First-principles data

r²SCAN run on BiMg2O4 in C2/m (remark: metallic, and in good metals electrons carry most of the heat) finished: K/μ = 2.27, longitudinal acoustic velocity = 5.85 km/s, transverse sound velocity = 3.08 km/s, Debye-averaged speed of sound = 3.44 km/s, ΘD = 423 K, κph,min = 1.1 W/(m·K)
r²SCAN run on RuRhPt2 in P4mm (remark: metallic, and in good metals electrons carry most of the heat) finished: K/μ = 2.14, longitudinal acoustic velocity = 5.24 km/s, transverse sound velocity = 2.81 km/s, Debye-averaged speed of sound = 3.14 km/s, ΘD = 384 K, κph,min = 1.0 W/(m·K)
r²SCAN run on GdMgAg in P-62m (remark: metallic, and in good metals electrons carry most of the heat) finished: K/μ = 2.64, longitudinal acoustic velocity = 3.64 km/s, transverse sound velocity = 1.83 km/s, Debye-averaged speed of sound = 2.05 km/s, ΘD = 212 K, κph,min = 0.49 W/(m·K)
r²SCAN run on CoAuS2 in R-3m finished: K/μ = 2.39, longitudinal acoustic velocity = 4.80 km/s, transverse sound velocity = 2.49 km/s, Debye-averaged speed of sound = 2.79 km/s, ΘD = 324 K, κph,min = 0.83 W/(m·K)
r²SCAN run on CaPd2O4 in I41/a (remark: metallic, and in good metals electrons carry most of the heat) finished: K/μ = 3.08, longitudinal acoustic velocity = 4.98 km/s, transverse sound velocity = 2.37 km/s, Debye-averaged speed of sound = 2.67 km/s, ΘD = 346 K, κph,min = 1.0 W/(m·K)
r²SCAN run on TmNi2Ge2 in I4/mmm (remark: metallic, and in good metals electrons carry most of the heat) finished: K/μ = 2.58, longitudinal acoustic velocity = 4.70 km/s, transverse sound velocity = 2.37 km/s, Debye-averaged speed of sound = 2.66 km/s, ΘD = 318 K, κph,min = 0.84 W/(m·K)
r²SCAN+U+rVV10 run on FeSeCl7 in P1 finished: K/μ = 1.69, longitudinal acoustic velocity = 2.92 km/s, transverse sound velocity = 1.68 km/s, Debye-averaged speed of sound = 1.87 km/s, ΘD = 186 K, κph,min = 0.39 W/(m·K)
r²SCAN run on CaHfNi4Si4 in P4/mmm (remark: metallic, and in good metals electrons carry most of the heat) finished: K/μ = 2.06, longitudinal acoustic velocity = 6.00 km/s, transverse sound velocity = 3.26 km/s, Debye-averaged speed of sound = 3.63 km/s, ΘD = 447 K, κph,min = 1.2 W/(m·K)
r²SCAN run on Ca2Pb in Pnma finished: K/μ = 1.70, longitudinal acoustic velocity = 3.37 km/s, transverse sound velocity = 1.93 km/s, Debye-averaged speed of sound = 2.15 km/s, ΘD = 200 K, κph,min = 0.39 W/(m·K)
r²SCAN+U run on Rb3V3O8 in P-3m1 finished: K/μ = 2.12, longitudinal acoustic velocity = 4.96 km/s, transverse sound velocity = 2.67 km/s, Debye-averaged speed of sound = 2.98 km/s, ΘD = 354 K, κph,min = 0.91 W/(m·K)
r²SCAN run on Rh2PdIn4 in I4/mmm (remark: metallic, and in good metals electrons carry most of the heat) finished: K/μ = 2.87, longitudinal acoustic velocity = 4.45 km/s, transverse sound velocity = 2.17 km/s, Debye-averaged speed of sound = 2.44 km/s, ΘD = 273 K, κph,min = 0.69 W/(m·K)
r²SCAN+U run on quadruple perovskite DyCu3Fe4O12 in Im-3 finished: K/μ = 2.07, longitudinal acoustic velocity = 7.39 km/s, transverse sound velocity = 4.01 km/s, Debye-averaged speed of sound = 4.47 km/s, ΘD = 618 K, κph,min = 1.8 W/(m·K)